Computed values

With r2SCAN, we obtain for RbCuPdS₅ (space group P2₁/m) a distance to the convex hull of 0.0 meV/atom, a cohesive energy per atom of 3.48 eV/atom and a volumetric mass density of 3.88 g/cm³.
With r2SCAN+U, we obtain for In3UBr7 (space group P1) a distance to the convex hull of 70 meV/atom and a volumetric mass density of 4.82 g/cm³.